First-principles data

We ran MACE-MPA-0 (machine-learned potential) on PbCdSn2S4 [P2/m] and found that its Hill shear modulus is 20.16 GPa, its Young's modulus (Voigt–Reuss–Hill average) is 54.08 GPa, its Poisson's ratio ν_H in the Hill approximation is 0.342, its longitudinal sound speed in the polycrystalline material is 3.795 km s⁻¹, its v_t (polycrystal) is 1.861 km s⁻¹ and its θ_D from elastic constants is 214.4 K. When FeNiAs [P-62m] is calculated with rev-vdW-DF2 (remark: not the ground state; doubtful: the cells may be in different spin or electronic states, so their differences needn't come from the stated change), the density of states within about 0.4 eV of the Fermi energy is 0.857 states/eV per atom.